Task: estimate the r2SCAN shifted to the HSE06 gap result for Li4Ho3TmS8 in R-3m.
Answer: refractive index n (λ → ∞) 2.32, electronic dielectric constant 5.40, real part of the complex refractive index at 589 nm 2.44, optical anisotropy Δn in the long-wavelength limit 0.096, refractive-index anisotropy at 589 nm 0.118 and Abbe no. 15

Q: What does r2SCAN+rVV10 shifted to the HSE06 gap give for ordered Sr3As1.5P0.5 in P2_1/c?
A: The refractive index n (λ → ∞) is 2.68, the electronic dielectric constant is 7.19, the real part of the complex refractive index at 589 nm is 3.33, the optical anisotropy Δn in the long-wavelength limit is 0.051, the refractive-index anisotropy at 589 nm is 0.247 and the direct absorption edge (α = 1 μm⁻¹) is 1.54 eV.

Task: estimate the r2SCAN+rVV10 shifted to the HSE06 gap result for FrCuS3 in C2/c.
Answer: refractive index n (λ → ∞) 2.44, electronic dielectric constant 5.96, real part of the complex refractive index at 589 nm 2.76, optical anisotropy Δn in the long-wavelength limit 0.510, refractive-index anisotropy at 589 nm 0.661 and direct absorption edge (α = 1 μm⁻¹) 2.21 eV

Q: What does r2SCAN+rVV10 shifted to the HSE06 gap give for C14H9ClN2O2 in P21?
A: The refractive index n (λ → ∞) is 1.86, the electronic dielectric constant is 3.47, the real part of the complex refractive index at 589 nm is 1.94, the optical anisotropy Δn in the long-wavelength limit is 0.113, the refractive-index anisotropy at 589 nm is 0.122 and the Abbe no. is 15.

Q: What does r2SCAN shifted to the HSE06 gap give for CsH2PO3 in P21/c?
A: The refractive index n (λ → ∞) is 1.54, the electronic dielectric constant is 2.37, the real part of the complex refractive index at 589 nm is 1.55, the optical anisotropy Δn in the long-wavelength limit is 0.040, the refractive-index anisotropy at 589 nm is 0.041 and the Abbe no. is 68.

Task: estimate the r2SCAN+rVV10 shifted to the HSE06 gap result for Rb2PaOCl5 in I4mm.
Answer: refractive index n (λ → ∞) 1.69, electronic dielectric constant 2.87, real part of the complex refractive index at 589 nm 1.72, optical anisotropy Δn in the long-wavelength limit 0.016, refractive-index anisotropy at 589 nm 0.014 and Abbe no. 41

Q: What does r2SCAN+U shifted to the HSE06 gap give for MnCrAsO6 in P4_2nm?
A: The refractive index n (λ → ∞) is 2.37, the electronic dielectric constant is 5.63, the real part of the complex refractive index at 589 nm is 2.50, the optical anisotropy Δn in the long-wavelength limit is 0.166, the refractive-index anisotropy at 589 nm is 0.173 and the direct absorption edge (α = 1 μm⁻¹) is 2.96 eV.

Task: estimate the r2SCAN+rVV10 shifted to the HSE06 gap result for Ba3AlAs3 in Pnma.
Answer: refractive index n (λ → ∞) 2.98, electronic dielectric constant 8.89, real part of the complex refractive index at 589 nm 3.51, optical anisotropy Δn in the long-wavelength limit 0.133, refractive-index anisotropy at 589 nm 0.341 and direct absorption edge (α = 1 μm⁻¹) 1.33 eV

Task: estimate the r2SCAN shifted to the HSE06 gap result for SrBiPaO2 in I4mm.
Answer: refractive index n (λ → ∞) 4.49, electronic dielectric constant 20.2, real part of the complex refractive index at 589 nm 4.01, optical anisotropy Δn in the long-wavelength limit 1.673, refractive-index anisotropy at 589 nm 1.140 and direct absorption edge (α = 1 μm⁻¹) 0.54 eV

Task: estimate the r2SCAN+U+rVV10 shifted to the HSE06 gap result for PbCrSn2Cl8 in P-1.
Answer: refractive index n (λ → ∞) 1.99, electronic dielectric constant 3.97, real part of the complex refractive index at 589 nm 2.05, optical anisotropy Δn in the long-wavelength limit 0.086, refractive-index anisotropy at 589 nm 0.090 and Abbe no. 22

Q: What does r2SCAN+rVV10 shifted to the HSE06 gap give for Na3TiCl7 in Cm?
A: The refractive index n (λ → ∞) is 1.87, the electronic dielectric constant is 3.51, the real part of the complex refractive index at 589 nm is 1.99, the optical anisotropy Δn in the long-wavelength limit is 0.079, the refractive-index anisotropy at 589 nm is 0.171 and the direct absorption edge (α = 1 μm⁻¹) is 2.73 eV.

Q: What does r2SCAN shifted to the HSE06 gap give for Na3SeF in Pm-3m?
A: The refractive index n (λ → ∞) is 1.86, the electronic dielectric constant is 3.45, the real part of the complex refractive index at 589 nm is 1.93, the Abbe no. is 16, the direct absorption edge (α = 1 μm⁻¹) is 3.46 eV and the calculated offset of the absorption onset above the band gap is 0.22 eV.